crystal & symmetry & case & method & remark & result \\
\hline
hexagonal Zr4PN3 & P63/mmc, hexagonal & - & r2SCAN & - & formation energy per atom -1.8 eV/atom \\
monoclinic CrAu4 & C2/m, monoclinic & (001) plane strained biaxially by +4.5%, remaining dimensions unchanged & HSE06 & - & net spin moment 0.0 μB/atom \\
Ge14Te36Se25S25 glass & - & - & r²SCAN+rVV10 & a learned potential made the glass; this method failed its lab check; its conductivities tend to be low & Allen-Feldman thermal conductivity at 300 K 0.131 W/m-K; thermal diffusivity (300 K) 0.106 mm²/s \\
monoclinic C7H14O6P2 & C2/c, monoclinic & - & r²SCAN+rVV10 shifted to the HSE06 gap & - & refractive index extrapolated to infinite wavelength 1.56; electronic part of the relative permittivity (εel) 2.44; n(589 nm) 1.57; long-wavelength birefringence 0.030; optical birefringence at 589 nm 0.031; Abbe number Vd 77 \\
BaSr & P63/mmc & - & r2SCAN & - & net spin moment 0.0 μB/atom \\
orthorhombic Dy2OS2 & Pnma, orthorhombic & - & HSE06 & 4f levels left out & calculated min. direct gap 3.13 eV \\
tetragonal Ca2RuGaN & P4/mmm, tetragonal & - & r2SCAN & - & electric field gradient Vzz at Ca -3.91 ×10²¹ V/m²; calcium electric field gradient (EFG) asymmetry parameter 0.88; Ca quadrupolar coupling constant CQ (absolute value) 3.86 MHz; max. NQR freq. (Ca) 0.758 MHz; electric field gradient Vzz at Ru -16.5 ×10²¹ V/m²; ruthenium electric field gradient (EFG) asymmetry parameter 0.00 \\
trigonal MnPtTiO6 & P-31c, trigonal & - & r²SCAN+U & - & mean Bader atomic volume of manganese 6.9 Å^3; mean Bader atomic volume of platinum 12.1 Å^3; mean Bader atomic volume of titanium 6.6 Å^3; mean Bader atomic volume of oxygen 10.6 Å^3 \\
Pm-3m VTc(110) on a Fd-3m ZnGa2O4(110) substrate & - & - & r²SCAN+rVV10 & this method failed a lab check: work of separation & work of separation 2.59 J/m^2 \\
orthorhombic Pd3CuAu2 & Cmmm, orthorhombic & - & r2SCAN & - & imaginary dielectric function ε2 (interband only) at 0.5 eV 35; imaginary dielectric function ε2 (interband only) at 0.75 eV 30; imaginary dielectric function ε2 (interband only) at 1 eV 27; imaginary dielectric function ε2 (interband only) at 1.25 eV 24; imaginary dielectric function ε2 (interband only) at 1.5 eV 22; imaginary dielectric function ε2 (interband only) at 2 eV 15 \\
CaMg2WN4 & Pmn21 & - & HSE06 & - & calculated band gap 4.4 eV \\
orthorhombic RbY2CuS4 & Cmcm, orthorhombic & - & r2SCAN & - & rms vibrational amplitude of Rb in the a direction at 298 K 0.107 Å; root-mean-square displacement of rubidium atoms along b at 298 K 0.104 Å; rms thermal displacement of Rb atoms parallel to c at 298 K 0.137 Å; rms vibrational amplitude of Y in the a direction at 298 K 0.080 Å; root-mean-square displacement of yttrium atoms along b at 298 K 0.089 Å; rms thermal displacement of Y atoms parallel to c at 298 K 0.086 Å \\
hexagonal HfCuSn & P63/mmc, hexagonal & - & OFR2 & - & calculated band gap 0.0 eV \\
monoclinic K4NiPdSe4 & C2/m, monoclinic & - & PBEsol & - & V/N 26 Å³/atom \\
rhombohedral KFe3Ti3NbO12 & R3, rhombohedral & - & r²SCAN+U & - & mass density 4.89 g/cm³; ΔE vs. competing phases 54 meV/atom \\
NiAs-type barium oxide & - & substitutional N impurity at the O site & r²SCAN with HSE06 band edges & - & luminescence band width at 300 K for capture of a hole by the defect with charge -1 0.46 eV \\